{"compound": "CuThAsO", "space_group": "P4/nmm", "method": "DFT (PBEsol)", "conventional cell volume (8 atoms) [Å³]": 129.0}
{"compound": "Al₂TiScO₆", "space_group": "R3", "method": "SevenNet-l3i5 (machine-learned potential)", "conventional cell volume (hexagonal axes) [Å³]": 295.7, "number of formula units Z": 3}
{"compound": "Ag₉Li₃Te₂", "space_group": "P2₁/m", "method": "DFT (r2SCAN)", "conventional cell volume [Å³]": 569.0, "number of atoms in the cell": 28, "volume per atom [Å³]": 20.32}
{"compound": "Mg30AlVO32", "space_group": "P4/mmm", "method": "r2SCAN+U", "conventional cell volume [Å³]": 599.0, "number of formula units Z": 1}
{"compound": "lithium chromite", "space_group": "C2/m", "method": "SCAN", "conventional cell volume [Å³]": 69.41, "number of atoms in the cell": 8, "volume per atom [Å³]": 8.677}
{"compound": "Ga3AlAs2Sb2", "space_group": "Cmm2", "method": "vdW-DF-cx", "conventional cell volume [Å³]": 414.3, "number of atoms in the cell": 16}
{"compound": "TaNbNiAl5", "space_group": "Pmm2", "method": "optPBE-vdW", "conventional cell volume [Å³]": 124.9, "number of formula units Z": 1}
{"compound": "IrCoFeNb", "space_group": "Pmmm", "method": "DFT (r2SCAN)", "conventional cell volume [Å³]": 53.88, "number of formula units Z": 1}
{"compound": "Cu₄MgP₂", "space_group": "P4₂/mnm", "method": "DFT (r2SCAN)", "conventional cell volume [Å³]": 189.6, "number of formula units Z": 2}
{"compound": "Ag₅Pt", "space_group": "P2/m", "method": "EAM (force field)", "conventional cell volume [Å³]": 97.70, "number of formula units Z": 1, "volume per atom [Å³]": 16.28}
{"compound": "AuPdTi", "space_group": "I4mm", "method": "PET-OMAD-S (machine-learned potential)", "conventional cell volume [Å³]": 93.46, "number of atoms in the cell": 6}
{"compound": "CoPtB₂", "space_group": "P2₁/m", "method": "PET-OMat-S (machine-learned potential)", "conventional cell volume [Å³]": 75.19, "number of atoms in the cell": 8}
{"compound": "TiGeF₈", "space_group": "R3̄", "method": "DFT (r2SCAN)", "conventional cell volume (hexagonal axes, Z = 9) [Å³]": 1142}
{"compound": "ZnAg₂Cl₄", "space_group": "I4̄", "method": "GFN1-xTB (tight binding)", "conventional cell volume (14 atoms) [Å³]": 383.9, "volume per atom [Å³]": 27.42}
{"compound": "In2AlGaS4", "space_group": "I-42m", "method": "hybrid DFT (HSE06)", "conventional cell volume [Å³]": 378.0, "number of atoms in the cell": 16}
{"compound": "CuUGe", "space_group": "P6̄m2", "method": "DFT (r2SCAN)", "conventional cell volume [Å³]": 59.27, "number of formula units Z": 1}
{"compound": "SrCrF6", "space_group": "R-3m", "method": "WC", "conventional cell volume (hexagonal axes, Z = 3) [Å³]": 292.9}
{"compound": "Co₃Lu₃Sb₄", "space_group": "I4̄3d", "method": "DFT (PBE)", "conventional cell volume [Å³]": 825.6, "number of atoms in the cell": 40}
{"compound": "NbTi3Si2Ge2", "space_group": "Pmmm", "method": "DFT (PBEsol)", "conventional cell volume [Å³]": 121.5, "number of atoms in the cell": 8}
{"compound": "InBAlAs₃", "space_group": "Imm2", "method": "PET-OMat-S (machine-learned potential)", "conventional cell volume (Z = 2) [Å³]": 262.1}
{"compound": "HfTiN2", "space_group": "Pmmn", "method": "r2SCAN+D3(BJ)-ATM", "conventional cell volume [Å³]": 84.16, "number of formula units Z": 2}
{"compound": "La₄B₂N₅", "space_group": "C2/m", "method": "DFT (PBEsol)", "conventional cell volume [Å³]": 319.8, "number of atoms in the cell": 22}
{"compound": "Cu₂B₂STe₃", "space_group": "C2", "method": "DFT (PBEsol)", "conventional cell volume (16 atoms) [Å³]": 304.4}
{"compound": "Y₄AsP₂", "space_group": "P4/mmm", "method": "DFT (PBE)", "conventional cell volume [Å³]": 180.8, "number of atoms in the cell": 7}